Simulation summary

LuYO4 (Cm) (at T = 600 K) was studied in DFT (r2SCAN), where its lattice contribution to the thermal conductivity equals 7.2 W/mK, its lattice contribution to thermal conductivity in the isotopically pure limit equals 7.2 W/mK, its lattice thermal conductivity of a polycrystal with 100 nm grains equals 5.2 W/mK, its lattice thermal diffusivity αL equals 2.3 mm²/s, its volumetric heat capacity at constant volume equals 3.09 MJ/(m³ K) and its heat-capacity-weighted anharmonic linewidth-to-frequency ratio in percent equals 3.0. Within DFT (r2SCAN), RuMgO4 (Pnc2) (at T = 600 K) is found to have a lattice contribution to the thermal conductivity of 4.5 W/mK, a lattice contribution to thermal conductivity in the isotopically pure limit of 4.6 W/mK, a lattice thermal conductivity of a polycrystal with 100 nm grains of 3.8 W/mK, a lattice thermal diffusivity αL of 1.3 mm²/s, a volumetric heat capacity at constant volume of 3.62 MJ/(m³ K) and a heat-capacity-weighted anharmonic linewidth-to-frequency ratio in percent of 4.1. Zn3LaN3 (P63/mmc) (at T = 300 K) was studied in DFT (r2SCAN), where its lattice contribution to the thermal conductivity equals 3.1 W/mK, its lattice contribution to thermal conductivity in the isotopically pure limit equals 3.2 W/mK, its lattice thermal conductivity of a polycrystal with 100 nm grains equals 2.5 W/mK, its lattice thermal diffusivity αL equals 1.2 mm²/s, its volumetric heat capacity at constant volume equals 2.63 MJ/(m³ K) and its heat-capacity-weighted anharmonic linewidth-to-frequency ratio in percent equals 4.9. Within DFT (r2SCAN), CoYB2 (Pnma) (at T = 300 K) is found to have a lattice contribution to the thermal conductivity of 26 W/mK, a lattice contribution to thermal conductivity in the isotopically pure limit of 26 W/mK, a lattice thermal conductivity of a polycrystal with 100 nm grains of 13 W/mK, a lattice thermal diffusivity αL of 9.7 mm²/s, a volumetric heat capacity at constant volume of 2.68 MJ/(m³ K) and a heat-capacity-weighted anharmonic linewidth-to-frequency ratio in percent of 0.62. Within DFT (r2SCAN), HfIn2O5 (Pnma) (at T = 300 K) is found to have a lattice contribution to the thermal conductivity of 2.6 W/mK, a lattice contribution to thermal conductivity in the isotopically pure limit of 2.6 W/mK, a lattice thermal conductivity of a polycrystal with 100 nm grains of 2.1 W/mK, a lattice thermal diffusivity αL of 1.0 mm²/s, a volumetric heat capacity at constant volume of 2.58 MJ/(m³ K) and a heat-capacity-weighted anharmonic linewidth-to-frequency ratio in percent of 5.8. Within DFT (r2SCAN), AuInCr4S8 (F-43m) (at 300 K) is found to have a lattice contribution to the thermal conductivity of 3.3 W/mK, a lattice contribution to thermal conductivity in the isotopically pure limit of 3.4 W/mK, a lattice thermal conductivity of a polycrystal with 100 nm grains of 2.4 W/mK, a lattice thermal diffusivity αL of 1.7 mm²/s, a volumetric heat capacity at constant volume of 1.93 MJ/(m³ K) and a heat-capacity-weighted anharmonic linewidth-to-frequency ratio in percent of 1.5. Within DFT (r2SCAN), brannerite-type magnesium metavanadate (C2/m) (at T = 600 K) is found to have an a-axis lattice thermal conductivity of 2.7 W/mK, a phonon thermal conductivity along b of 4.3 W/mK and a lattice thermal conductivity along the c axis of 2.7 W/mK. CrCu2S4 (P-42m) (at T = 300 K) was studied in r²SCAN+rVV10, where its lattice contribution to the thermal conductivity equals 8.7 W/mK, its lattice contribution to thermal conductivity in the isotopically pure limit equals 8.8 W/mK, its lattice thermal conductivity of a polycrystal with 100 nm grains equals 5.3 W/mK, its lattice thermal diffusivity αL equals 4.8 mm²/s, its volumetric heat capacity at constant volume equals 1.81 MJ/(m³ K) and its heat-capacity-weighted anharmonic linewidth-to-frequency ratio in percent equals 1.3. PtSeS (P21/m) (at T = 300 K) was studied in r²SCAN+rVV10, where its lattice contribution to the thermal conductivity equals 49 W/mK, its lattice contribution to thermal conductivity in the isotopically pure limit equals 52 W/mK, its lattice thermal conductivity of a polycrystal with 100 nm grains equals 20 W/mK, its lattice thermal diffusivity αL equals 26 mm²/s, its volumetric heat capacity at constant volume equals 1.88 MJ/(m³ K) and its heat-capacity-weighted anharmonic linewidth-to-frequency ratio in percent equals 0.28. Within DFT (r2SCAN), Al2Mg3N4 (C2/c) (at T = 600 K) is found to have an a-axis lattice thermal conductivity of 4.4 W/mK, a phonon thermal conductivity along b of 4.9 W/mK and a lattice thermal conductivity along the c axis of 5.4 W/mK. Within r²SCAN+rVV10, As2Te2S (P-1) (at 300 K) is found to have an a-axis lattice thermal conductivity of 0.98 W/mK, a phonon thermal conductivity along b of 1.1 W/mK and a lattice thermal conductivity along the c axis of 0.79 W/mK. Within r²SCAN+rVV10, ScPSe2S2 (P-1) (at 300 K) is found to have an a-axis lattice thermal conductivity of 3.2 W/mK, a phonon thermal conductivity along b of 2.2 W/mK and a lattice thermal conductivity along the c axis of 0.81 W/mK. Within DFT (r2SCAN), cubic spinel indium zinc sulfide (at T = 300 K) is found to have a lattice contribution to the thermal conductivity of 6.4 W/mK, a lattice contribution to thermal conductivity in the isotopically pure limit of 6.4 W/mK, a lattice thermal conductivity of a polycrystal with 100 nm grains of 3.0 W/mK, a lattice thermal diffusivity αL of 3.6 mm²/s, a volumetric heat capacity at constant volume of 1.77 MJ/(m³ K) and a heat-capacity-weighted anharmonic linewidth-to-frequency ratio in percent of 2.6. AlMg30CuO32 (P4/mmm) (at T = 600 K) was studied in DFT (r2SCAN), where its a-axis lattice thermal conductivity equals 11 W/mK, its phonon thermal conductivity along b equals 11 W/mK and its lattice thermal conductivity along the c axis equals 10 W/mK. Within r²SCAN+U, RhCoAsO6 (P-31c) (at T = 600 K) is found to have a lattice contribution to the thermal conductivity of 6.7 W/mK, a lattice contribution to thermal conductivity in the isotopically pure limit of 6.7 W/mK, a lattice thermal conductivity of a polycrystal with 100 nm grains of 5.0 W/mK, a lattice thermal diffusivity αL of 1.8 mm²/s, a volumetric heat capacity at constant volume of 3.70 MJ/(m³ K) and a heat-capacity-weighted anharmonic linewidth-to-frequency ratio in percent of 2.5. Within DFT (r2SCAN), La2OSeF2 (P63/m) (at T = 600 K) is found to have a lattice contribution to the thermal conductivity of 1.6 W/mK, a lattice contribution to thermal conductivity in the isotopically pure limit of 1.6 W/mK, a lattice thermal conductivity of a polycrystal with 100 nm grains of 1.4 W/mK, a lattice thermal diffusivity αL of 0.76 mm²/s, a volumetric heat capacity at constant volume of 2.12 MJ/(m³ K) and a heat-capacity-weighted anharmonic linewidth-to-frequency ratio in percent of 4.5. Co2NiF6 (P42/mnm) (at T = 600 K) was studied in r²SCAN+U, where its lattice contribution to the thermal conductivity equals 5.1 W/mK, its lattice contribution to thermal conductivity in the isotopically pure limit equals 5.1 W/mK, its lattice thermal conductivity of a polycrystal with 100 nm grains equals 4.3 W/mK, its lattice thermal diffusivity αL equals 1.5 mm²/s, its volumetric heat capacity at constant volume equals 3.45 MJ/(m³ K) and its heat-capacity-weighted anharmonic linewidth-to-frequency ratio in percent equals 4.9. Within DFT (r2SCAN), NiFeZr2Sb2 (R3m) (at T = 300 K) is found to have a lattice contribution to the thermal conductivity of 16 W/mK, a lattice contribution to thermal conductivity in the isotopically pure limit of 17 W/mK, a lattice thermal conductivity of a polycrystal with 100 nm grains of 10 W/mK, a lattice thermal diffusivity αL of 7.8 mm²/s, a volumetric heat capacity at constant volume of 2.05 MJ/(m³ K) and a heat-capacity-weighted anharmonic linewidth-to-frequency ratio in percent of 0.50. Ce3BeCrS7 (P63) (at 300 K) was studied in DFT (r2SCAN), where its lattice contribution to the thermal conductivity equals 2.4 W/mK, its lattice contribution to thermal conductivity in the isotopically pure limit equals 2.5 W/mK, its lattice thermal conductivity of a polycrystal with 100 nm grains equals 1.6 W/mK, its lattice thermal diffusivity αL equals 1.4 mm²/s, its volumetric heat capacity at constant volume equals 1.71 MJ/(m³ K) and its heat-capacity-weighted anharmonic linewidth-to-frequency ratio in percent equals 1.6. PtCuTeO6 (C2/c) (at T = 600 K) was studied in DFT (r2SCAN), where its a-axis lattice thermal conductivity equals 5.5 W/mK, its phonon thermal conductivity along b equals 6.2 W/mK and its lattice thermal conductivity along the c axis equals 2.5 W/mK. Within DFT (r2SCAN), Ga3Y2La3O12 (Ia-3d) (at T = 300 K) is found to have a lattice contribution to the thermal conductivity of 4.4 W/mK, a lattice contribution to thermal conductivity in the isotopically pure limit of 4.8 W/mK, a lattice thermal conductivity of a polycrystal with 100 nm grains of 2.8 W/mK, a lattice thermal diffusivity αL of 1.9 mm²/s, a volumetric heat capacity at constant volume of 2.35 MJ/(m³ K) and a heat-capacity-weighted anharmonic linewidth-to-frequency ratio in percent of 1.8. Sn3Zn2O8 (C2/m) (at T = 300 K) was studied in DFT (r2SCAN), where its lattice contribution to the thermal conductivity equals 19 W/mK, its lattice contribution to thermal conductivity in the isotopically pure limit equals 19 W/mK, its lattice thermal conductivity of a polycrystal with 100 nm grains equals 7.9 W/mK, its lattice thermal diffusivity αL equals 7.3 mm²/s, its volumetric heat capacity at constant volume equals 2.56 MJ/(m³ K) and its heat-capacity-weighted anharmonic linewidth-to-frequency ratio in percent equals 1.2. CaFe2Si4O12 (C2) (at 300 K) was studied in r²SCAN+U, where its lattice contribution to the thermal conductivity equals 5.5 W/mK, its lattice contribution to thermal conductivity in the isotopically pure limit equals 5.5 W/mK, its lattice thermal conductivity of a polycrystal with 100 nm grains equals 3.8 W/mK, its lattice thermal diffusivity αL equals 2.3 mm²/s, its volumetric heat capacity at constant volume equals 2.39 MJ/(m³ K) and its heat-capacity-weighted anharmonic linewidth-to-frequency ratio in percent equals 1.5. RuRhF6 (R-3) (at T = 300 K) was studied in DFT (r2SCAN), where its lattice contribution to the thermal conductivity equals 21 W/mK, its lattice contribution to thermal conductivity in the isotopically pure limit equals 21 W/mK, its lattice thermal conductivity of a polycrystal with 100 nm grains equals 13 W/mK, its lattice thermal diffusivity αL equals 7.4 mm²/s, its volumetric heat capacity at constant volume equals 2.78 MJ/(m³ K) and its heat-capacity-weighted anharmonic linewidth-to-frequency ratio in percent equals 1.8. PtLa2O4 (Cmce) (at T = 300 K) was studied in DFT (r2SCAN), where its a-axis lattice thermal conductivity equals 3.6 W/mK, its phonon thermal conductivity along b equals 9.7 W/mK and its lattice thermal conductivity along the c axis equals 11 W/mK. TiGe2O6 (C2/c) (at 300 K) was studied in DFT (r2SCAN), where its a-axis lattice thermal conductivity equals 2.8 W/mK, its phonon thermal conductivity along b equals 2.6 W/mK and its lattice thermal conductivity along the c axis equals 5.1 W/mK. Within DFT (r2SCAN), CeRu4P12 (Im-3) (at 300 K) is found to have a lattice contribution to the thermal conductivity of 15 W/mK, a lattice contribution to thermal conductivity in the isotopically pure limit of 16 W/mK, a lattice thermal conductivity of a polycrystal with 100 nm grains of 8.2 W/mK, a lattice thermal diffusivity αL of 6.7 mm²/s, a volumetric heat capacity at constant volume of 2.26 MJ/(m³ K) and a heat-capacity-weighted anharmonic linewidth-to-frequency ratio in percent of 0.31. Within DFT (r2SCAN), CsSbO2 (C2/c) (at 300 K) is found to have a lattice contribution to the thermal conductivity of 1.3 W/mK, a lattice contribution to thermal conductivity in the isotopically pure limit of 1.4 W/mK, a lattice thermal conductivity of a polycrystal with 100 nm grains of 1.2 W/mK, a lattice thermal diffusivity αL of 0.92 mm²/s, a volumetric heat capacity at constant volume of 1.47 MJ/(m³ K) and a heat-capacity-weighted anharmonic linewidth-to-frequency ratio in percent of 4.2. Be3Al2Si6O18 (P6/mcc) (at 600 K) was studied in DFT (r2SCAN), where its a-axis lattice thermal conductivity equals 7.0 W/mK, its phonon thermal conductivity along b equals 7.0 W/mK and its lattice thermal conductivity along the c axis equals 9.2 W/mK. CuAlSeS (I212121) (at 600 K) was studied in DFT (r2SCAN), where its lattice contribution to the thermal conductivity equals 2.3 W/mK, its lattice contribution to thermal conductivity in the isotopically pure limit equals 2.3 W/mK, its lattice thermal conductivity of a polycrystal with 100 nm grains equals 1.4 W/mK, its lattice thermal diffusivity αL equals 1.2 mm²/s, its volumetric heat capacity at constant volume equals 2.02 MJ/(m³ K) and its heat-capacity-weighted anharmonic linewidth-to-frequency ratio in percent equals 6.4. Within r²SCAN+rVV10, In2CaP2 (R-3m) (at T = 300 K) is found to have an a-axis lattice thermal conductivity of 7.2 W/mK, a phonon thermal conductivity along b of 7.2 W/mK and a lattice thermal conductivity along the c axis of 7.8 W/mK. CuNd2KS4 (Cmcm) (at T = 300 K) was studied in DFT (r2SCAN), where its a-axis lattice thermal conductivity equals 2.9 W/mK, its phonon thermal conductivity along b equals 1.5 W/mK and its lattice thermal conductivity along the c axis equals 1.8 W/mK.